Calculated properties

Sr2PdAuN (No. 123) was studied in r2SCAN, where its density of states at the Fermi level with spin-orbit coupling equals 0.40 per eV per atom.
Within r²SCAN+rVV10, La2Y4Sb3N2 (No. 139) is found to have a density of states at the Fermi level with spin-orbit coupling of 0.52 per eV per atom.
Within r²SCAN+rVV10, SrRh4Bi12 (No. 204) is found to have a density of states at the Fermi level with spin-orbit coupling of 0.46 per eV per atom.
Within r2SCAN, Th3AuC (Cmcm) is found to have a density of states at the Fermi level with spin-orbit coupling of 0.76 per eV per atom.